According to r²SCAN+rVV10, Bi2Se2S [Immm, No. 71] has a mean Bader effective charge QB of Bi of 1.23 e, a mean Bader effective charge QB of Se of -0.75 e and a mean Bader effective charge QB of S of -0.96 e.
According to r²SCAN+rVV10, (C4H6O2N2)(C2H2O4)·2H2O [P-1] has a mean Bader effective charge QB of C of 1.22 e, a mean Bader effective charge QB of H of 0.45 e, a mean Bader effective charge QB of O of -1.25 e and a mean Bader effective charge QB of N of -1.33 e.
At the r²SCAN+rVV10 level, YScH2Cl4 [P-6m2, No. 187] shows a mean Bader effective charge QB of Y of 2.03 e, a mean Bader effective charge QB of Sc of 1.93 e, a mean Bader effective charge QB of H of -0.59 e and a mean Bader effective charge QB of Cl of -0.70 e.
According to r²SCAN+rVV10, In4PbBi3 [I4/mcm, No. 140] has a mean Bader effective charge QB of In of 0.18 e, a mean Bader effective charge QB of Pb of 0.29 e and a mean Bader effective charge QB of Bi of -0.34 e.
At the r²SCAN+rVV10 level, Li2AgYBr6 [C2] shows a mean Bader effective charge QB of Li of 0.91 e, a mean Bader effective charge QB of Ag of 0.55 e, a mean Bader effective charge QB of Y of 2.09 e and a mean Bader effective charge QB of Br of -0.74 e.
According to r²SCAN+rVV10, niobium oxytribromide [P-421m, No. 113] has a mean Bader effective charge QB of Nb of 2.42 e, a mean Bader effective charge QB of O of -1.08 e and a mean Bader effective charge QB of Br of -0.45 e.
At the r2SCAN level, BaCe2NiS5 [I4/mcm] shows a mean Bader effective charge QB of Ba of 1.53 e, a mean Bader effective charge QB of Ce of 1.87 e, a mean Bader effective charge QB of Ni of 0.72 e and a mean Bader effective charge QB of S of -1.20 e.
According to r²SCAN+rVV10, molybdenum difluoride dioxide [Pmc21, No. 26] has a mean Bader effective charge QB of Mo of 2.96 e, a mean Bader effective charge QB of O of -0.91 e and a mean Bader effective charge QB of F of -0.57 e.
According to r²SCAN+rVV10, bismuth [Pmmn, No. 59] has a mean Bader effective charge QB of Bi of 0.00 e.
According to r2SCAN, YTi3 [P63/mmc, No. 194] has a mean Bader effective charge QB of Y of 1.12 e and a mean Bader effective charge QB of Ti of -0.37 e.
At the r2SCAN level, Y5AgAl4 [P4/mmm] shows a mean Bader effective charge QB of Y of 1.40 e, a mean Bader effective charge QB of Ag of -1.46 e and a mean Bader effective charge QB of Al of -1.38 e.
According to r2SCAN, WNi5Pt6 [Immm] has a mean Bader effective charge QB of W of 1.36 e, a mean Bader effective charge QB of Ni of 0.34 e and a mean Bader effective charge QB of Pt of -0.51 e.
According to r2SCAN, Hf3Pd4In2 [P-3m1, No. 164] has a mean Bader effective charge QB of Hf of 1.46 e, a mean Bader effective charge QB of Pd of -1.11 e and a mean Bader effective charge QB of In of 0.04 e.
At the r2SCAN level, Sc5Ni2Pt [I4/mcm, No. 140] shows a mean Bader effective charge QB of Sc of 1.42 e, a mean Bader effective charge QB of Ni of -1.93 e and a mean Bader effective charge QB of Pt of -3.25 e.
At the r²SCAN+U level, Gd2CuPo2O6(SO4)2 [P-1] shows a mean Bader effective charge QB of Gd of 2.28 e, a mean Bader effective charge QB of Cu of 1.22 e, a mean Bader effective charge QB of Po of 2.41 e, a mean Bader effective charge QB of S of 4.08 e and a mean Bader effective charge QB of O of -1.34 e.
At the r²SCAN+U level, Li2MgMnF6 [R3] shows a mean Bader effective charge QB of Li of 0.92 e, a mean Bader effective charge QB of Mg of 1.79 e, a mean Bader effective charge QB of Mn of 1.65 e and a mean Bader effective charge QB of F of -0.88 e.
According to r2SCAN, V5Cr4Mn [P4/mmm, No. 123] has a mean Bader effective charge QB of V of 0.49 e, a mean Bader effective charge QB of Cr of -0.44 e and a mean Bader effective charge QB of Mn of -0.69 e.
At the r2SCAN level, Ti2Pt2GaBi [I-42d] shows a mean Bader effective charge QB of Ti of 1.53 e, a mean Bader effective charge QB of Pt of -1.74 e, a mean Bader effective charge QB of Ga of 0.40 e and a mean Bader effective charge QB of Bi of 0.01 e.
According to r2SCAN, Ca6Al2Bi [Immm, No. 71] has a mean Bader effective charge QB of Ca of 1.14 e, a mean Bader effective charge QB of Al of -2.15 e and a mean Bader effective charge QB of Bi of -2.20 e.
According to r2SCAN, Mg4In3Bi [Pmma, No. 51] has a mean Bader effective charge QB of Mg of 1.40 e, a mean Bader effective charge QB of In of -1.36 e and a mean Bader effective charge QB of Bi of -1.51 e.
At the r²SCAN+rVV10 level, C30H24MnN4O8 [P-1, No. 2] shows a mean Bader effective charge QB of N of -1.36 e, a mean Bader effective charge QB of H of 0.21 e, a mean Bader effective charge QB of Mn of 1.56 e, a mean Bader effective charge QB of C of 0.30 e and a mean Bader effective charge QB of O of -1.28 e.
At the r2SCAN level, Ni2RhZn6 [P-3m1, No. 164] shows a mean Bader effective charge QB of Ni of -0.23 e, a mean Bader effective charge QB of Rh of -0.67 e and a mean Bader effective charge QB of Zn of 0.19 e.
According to r2SCAN, triiron aluminide [P2/m, No. 10] has a mean Bader effective charge QB of Fe of -0.33 e and a mean Bader effective charge QB of Al of 0.98 e.
At the r2SCAN level, BaCaP4O12 [P21/c, No. 14] shows a mean Bader effective charge QB of Ba of 1.72 e, a mean Bader effective charge QB of Ca of 1.68 e, a mean Bader effective charge QB of P of 3.88 e and a mean Bader effective charge QB of O of -1.58 e.